Within HSE06, In₃O₉VZn₂ [Cm] is found to have a cell volume of 354.0 Å³ and a number of formula units Z of 2. Within MACE-MPA-0 (machine-learned potential), CsKNaP [P3̄m1] is found to have a cell volume (Z = 2) of 287.5 Å³.